1. GaAlAsP (space group R3m): r²SCAN maximum phonon wavenumber 455 cm-1, highest Γ-point LO phonon wavenumber 455 cm-1, phonon band centre 245 cm-1, first-moment Debye temperature 469 K, width of the widest forbidden frequency range between phonon bands 12 cm-1, vibrational zero-point energy 45.5 meV per atom
2. CaGdNi2P2 (space group P63/mmc): r²SCAN mean imaginary part of the interband dielectric function from 800 to 2500 nm 21
3. LaCr2Al20 (space group Fd-3m): r²SCAN shear modulus μ 61.8 GPa, modulus of elasticity 151 GPa, lateral contraction ratio ν 0.22, theoretical density 3.45 g/cm3, hydrostatic bulk modulus 90.3 GPa, universal elastic anisotropy index 0.01
4. LiTl5O8 (space group F-43m), (110) surface: r²SCAN adsorption energy of intact H2 (r²SCAN) -0.09 eV
5. WSnS4 (space group Cm), sheet, 4 layers: r2SCAN+rVV10 cleavage energy E_cl 0.33 J/m^2
6. MgCd5Te6 (space group R3), neutral Cd vacancy defect (site 3 of 3), 24 atoms/cell: r2SCAN+D3(BJ) (remark: doubtful: the moment doesn't fit the electron count, so bands are partly filled on this k-mesh) total spin magnetic moment of the cell 1.45 μ_B, largest local magnetic moment (spin contribution) 0.214 μ_B
7. SrTaO3 (space group Imma): r²SCAN density of states at the Fermi level with spin-orbit coupling 0.23 per eV per atom
8. GaAl3N4 (space group C2/m), at 4 GPa: GGA-PBEsol minimum optical phonon frequency ω_min at the Γ point (imaginary modes negative) 199.0 cm-1, average κ_L at 300 K 28.15 W/m·K, direction-averaged lattice contribution to the thermal conductivity at 300 K with every element isotopically pure 28.36 W/m·K
9. TlAgS (space group Pnma): r²SCAN net magnetization 0.00 μB per atom
10. CaAgSnTe3 (space group P21/m): r2SCAN+rVV10 average Ag Bader charge 0.02 e, average Ca Bader charge 1.47 e, average Sn Bader charge 0.80 e, average Te Bader charge -0.76 e
11. CaFePH (space group P4/nmm): r²SCAN shear modulus μ 49 GPa, modulus of elasticity 116 GPa
12. C16H6O8Pb2 (space group C2/m): r2SCAN+rVV10 E_above_hull 172 meV per atom, E_coh 5.73 eV/atom, theoretical density 3.54 g/cm3, heat of formation with spin-orbit effects included -0.513 eV/atom
13. NaTl (space group P63/mmc): r²SCAN unscreened free-carrier plasma energy ħω_p 2.18 eV, minimum Drude plasma frequency over polarization directions 0.95 eV, lowest plasmon energy 9.29 eV, −ε_1/ε_2 at 633 nm 0.80, percentage of solar radiation absorbed by an opaque slab 36 %, fraction of daylight transmitted by a 10-nm-thick film 30 %
14. C8H16FeN4Na2O4S2 (space group P21/c): r2SCAN+rVV10 shear modulus μ 13.5 GPa, modulus of elasticity 34.2 GPa, lateral contraction ratio ν 0.27, theoretical density 1.79 g/cm3, hydrostatic bulk modulus 24.1 GPa, universal elastic anisotropy index 0.37
15. Cs2NaInH6 (space group Fm-3m): r²SCAN second-order elastic constant C11 38.3 GPa, second-order elastic constant C12 16.1 GPa, second-order elastic constant C44 22.7 GPa
16. LiPtCd2 (space group Fm-3m): r²SCAN average volume per atom 17.1 Å3/atom